| compound | space group | method | remark | total magnetic moment per formula unit [μB] |
|---|---|---|---|---|
| Hf₂NS | P6₃/mmc | DFT (PBEsol) | - | 0.00 |
| Ta₂Bi₂N | P-3m1 | r2SCAN meta-GGA | - | 0.00 |
| VSb₄ | C2/c | DFT-LDA | - | 0.00 |
| potassium hexafluoronickelate(III) | I4/m | r²SCAN+U | the magnetic order is undecided | 1.0 |
| Ca₂AuAs | R-3m | r²SCAN+rVV10 | - | 0.00 |
| Na₃Y₃Te₂Se₄ | R3m | r2SCAN meta-GGA | - | 0.00 |
| VTl₂F₄ | I4/mmm | r2SCAN meta-GGA | other calculations of this phase find no net moment | 2.99 |
| Tl2Pa2Se5 | Cmce | r²SCAN+rVV10 | - | 0.00 |
| KVCl₃ | P6₃/mmc | r²SCAN+rVV10 | - | 0.00 |
| RhCo₂Ni | Pmm2 | r2SCAN meta-GGA | another spin order may be lower | 5.35 |
| Cs₂VO₃ | Cmcm | PBE+U | other calculations of this phase find no net moment | 1.00 |
| YScAl₂O₆ | Pmc2₁ | r2SCAN meta-GGA | - | 0.00 |